r2SCAN meta-GGA run on Sb incorporated on Ge or Si sites at the boundary between the Si0.5Ge0.5 layer and the underlying Si(111), 1.95×10¹⁴ per cm² (remark: the alloy is an ordered stand-in) finished: energy of the substitutional solute deep inside the Si region, relative to the primary interface site = -0.01 eV, energy at the substitutional site in the sixth Si atomic layer relative to the main interface site = -0.01 eV, energy change on moving the impurity from the main interface site to a substitutional site in the third atomic layer of Si = 0.00 eV, ΔE (substituting for Si in Si atomic layer 2, relative to the main interface site) = 0.01 eV, relative energy E_rel on a lattice site in the 1st atomic plane of Si (main interface site taken as zero) = 0.01 eV, E_rel (Si site, Si0.5Ge0.5 interior, main interface site = 0) = 0.12 eV
HSE06 hybrid DFT run on Te in place of N at the interface of TiN(111) on GaN(10-10), 3.03×10¹⁴ per cm² (remark: the contact is strongly strained; a lone dopant may differ; an idealized interface; the same calculation in r2SCAN failed its lab check on Si and Ge) finished: E_rel (N site, GaN interior, main interface site = 0) = 3.84 eV, energy relative to the main interface site (N site, third atomic layer of GaN) = 1.95 eV, energy change on moving the impurity from the main interface site to the N site in the first atomic layer of TiN = 0.00 eV, E_rel (N site, TiN interior, main interface site = 0) = 4.76 eV
r2SCAN meta-GGA run on substitutional B at the SiO2/Si(110) interface, Si site, abrupt interface model, 1.59×10¹⁴ per cm² (remark: a nearly equal site gives another shift; energies inside the insulator are largely the cost of charging the slab; an idealized interface; this method failed its lab check) finished: energy of the substitutional solute deep inside the Si region, relative to the primary interface site = 0.07 eV, substitutional impurity energy in the fifth atomic plane of silicon, referenced to the principal interfacial site = 0.07 eV, energy change on moving the impurity from the main interface site to a substitutional site in the third atomic layer of Si = 0.02 eV, ΔE (substituting for Si in Si atomic layer 2, relative to the main interface site) = 0.00 eV, relative energy E_rel on a lattice site in the 1st atomic plane of Si (main interface site taken as zero) = 0.38 eV, E_rel (Si site, SiO2 interior, main interface site = 0) = 2.93 eV
HSE06 hybrid DFT run on Li interstitial at the interface between Si0.75Ge0.25 and the Si(110) substrate, 1.19×10¹⁴ per cm² (remark: the alloy is an ordered stand-in) finished: interstitial energy in the silicon interior with respect to the main interface site = 0.06 eV, energy difference, interfacial interstitial minus principal interface site = 0.00 eV, energy of an interstitial in bulk Si0.75Ge0.25 relative to the main interface site = -0.01 eV
HSE06 hybrid DFT run on F interstitial at the interface between Si0.5Ge0.5 and the Ge(001) substrate, 1.55×10¹⁴ per cm² (remark: the alloy is an ordered stand-in) finished: interstitial energy in the germanium interior with respect to the main interface site = 0.28 eV, energy difference, interfacial interstitial minus principal interface site = 0.00 eV, energy of an interstitial in bulk Si0.5Ge0.5 relative to the main interface site = 0.10 eV
r2SCAN meta-GGA run on type-B CoSi2(111)/Si(111) interface with Sn substituted for Si, 1.95×10¹⁴ per cm² (remark: the contact is strongly strained; an idealized interface; this method failed its lab check) finished: E_rel (Si site, CoSi2 interior, main interface site = 0) = 1.07 eV
r2SCAN meta-GGA run on Te substituting for Si at the MoSi2(110)/Si(111) interface, 1.95×10¹⁴ per cm² (remark: the contact is strongly strained; a lone dopant may differ; an idealized interface; this method failed its lab check) finished: energy of the substitutional solute deep inside the Si region, relative to the primary interface site = 1.73 eV, energy at the substitutional site in the sixth Si atomic layer relative to the main interface site = 1.69 eV, energy change on moving the impurity from the main interface site to a substitutional site in the third atomic layer of Si = 1.74 eV, relative energy E_rel on a lattice site in the 1st atomic plane of Si (main interface site taken as zero) = 0.87 eV, energy change on moving the impurity from the main interface site to the Si site in the first atomic layer of MoSi2 = 0.00 eV, energy of the dopant on an interfacial Si site with respect to the main interface site = 0.05 eV
r2SCAN meta-GGA run on H in an interstitial site at the interface of a TiN(001) film with an InP(001) substrate, 1.43×10¹⁴ per cm² (remark: the contact is strongly strained; an idealized interface; this method failed its lab check on Si and Ge) finished: energy of an interstitial in bulk InP relative to the main interface site = 1.95 eV, energy difference, interfacial interstitial minus principal interface site = 0.00 eV, energy of an interstitial in bulk TiN relative to the main interface site = 2.72 eV
r2SCAN meta-GGA run on substitutional Ti at the SiO2/Si(001) interface, Si site, abrupt interface model, 1.69×10¹⁴ per cm² (remark: another sort of site lies lower; energies inside the oxide are probably several eV too high; an idealized interface; this method failed its lab check) finished: interstitial energy in the silicon interior with respect to the main interface site = 2.15 eV, energy of the substitutional solute deep inside the Si region, relative to the primary interface site = 2.79 eV, energy at the substitutional site in the sixth Si atomic layer relative to the main interface site = 2.77 eV, energy change on moving the impurity from the main interface site to a substitutional site in the third atomic layer of Si = 2.79 eV, relative energy E_rel on a lattice site in the 1st atomic plane of Si (main interface site taken as zero) = 0.34 eV, energy of the dopant on an interfacial Si site with respect to the main interface site = 0.00 eV
HSE06 hybrid DFT run on Mg_Ge or Mg_Si at the Ge/Si(001) interface, 1.69×10¹⁴ per cm² finished: energy of the substitutional solute deep inside the Si region, relative to the primary interface site = 0.99 eV, ΔE (substituting for Ge in Ge atomic layer 2, relative to the main interface site) = 0.00 eV, energy of the substitutional solute deep inside the Ge region, relative to the primary interface site = -0.07 eV
r2SCAN meta-GGA run on Al in place of Si at the interface of IrSi(001) on Si(111), 1.3×10¹⁴ per cm² (remark: another sort of site lies lower; the contact is strongly strained; an idealized interface; this method failed its lab check) finished: energy difference ΔE when replacing Si in the fourth IrSi atomic layer, measured from the main interface site = 0.00 eV, E_rel (Ir site, IrSi interior, main interface site = 0) = -0.40 eV, E_rel (Si site, IrSi interior, main interface site = 0) = 0.40 eV
HSE06 hybrid DFT run on O interstitial at the interface between Si0.5Ge0.5 and the Ge(001) substrate, 1.55×10¹⁴ per cm² (remark: the alloy is an ordered stand-in) finished: interstitial energy in the germanium interior with respect to the main interface site = 1.80 eV, energy difference, interfacial interstitial minus principal interface site = 0.00 eV, energy of an interstitial in bulk Si0.5Ge0.5 relative to the main interface site = -0.01 eV